Computed values

At the PET-MAD-S 1.6 (machine-learned potential) level, SnSi2Ge5 in P-42m shows a unit cell volume (8 atoms) of 188.1 Å³ and a volume per atom of 23.51 Å³.

At the r²SCAN level, Zr2Co3Zn in R-3m shows a unit cell volume (hexagonal axes) of 265.1 Å³ and a number of atoms in the cell of 18.

According to r2SCAN+D3(BJ), C10H12N2O8S2 in P-1 has a unit cell volume of 344.9 Å³ and a number of formula units Z of 1.

At the PBEsol level, rubidium cadmium indium chloride (RbCdInCl6) in P312 shows a unit cell volume of 278.6 Å³ and a number of atoms in the cell of 9.

At the PBE level, TiCrNi2B2 in P-62m shows a unit cell volume (Z = 3) of 177.5 Å³ and a volume per atom of 9.860 Å³.

According to vdW-DF-cx, Sm(OH)F2·H2O in Amm2 has a unit cell volume of 158.7 Å³ and a number of atoms in the cell of 16.

According to PBE+D3, Au5Bi in R32 has a unit cell volume (hexagonal axes, Z = 3) of 352.7 Å³ and a volume per atom of 19.59 Å³.

According to optB88-vdW, Li4TeSeS4 in C2/m has a unit cell volume of 392.7 Å³ and a number of atoms in the cell of 20.